First-principles data

r2SCAN + SOC predicts that p-type transport in Ag2InGaTe4 in I-42m, #121 (remark: The undoped crystal's own electrons and holes change the coefficient by 10 μV/K or more up to 10¹⁸ per cm³ at 300 K, up to 10¹⁹ at 600 K and up to 10²⁰ at 900 K, and the second set's often at heavier doping and lower temperature too. Those values, of which some even have their sign reversed, hang on the gap, and on giving electrons and holes the same relaxation time. r2SCAN usually makes a gap too narrow. HSE06 gives these bands a gap of 0.43 eV) has a highest power factor over relaxation time (300 K) of 5.5 ×10¹⁰ W/(m K² s), a highest power factor over relaxation time (600 K) of 22 ×10¹⁰ W/(m K² s) and a highest power factor over relaxation time (900 K) of 41 ×10¹⁰ W/(m K² s). r2SCAN + SOC predicts that p-type transport in Mg6Sn2Si in Immm, #71 (remark: The undoped crystal's own electrons and holes change the coefficient by 10 μV/K or more up to 10¹⁸ per cm³ at 300 K, up to 10¹⁹ at 600 K and up to 10²⁰ at 900 K, and the second set's often at heavier doping and lower temperature too. Those values, of which some even have their sign reversed, hang on the gap, and on giving electrons and holes the same relaxation time. r2SCAN usually makes a gap too narrow. HSE06 gives these bands a gap of 0.26 eV) has a highest power factor over relaxation time (with a coefficient of at least 100 microvolt per K, 300 K) of 9.0 ×10¹⁰ W/(m K² s).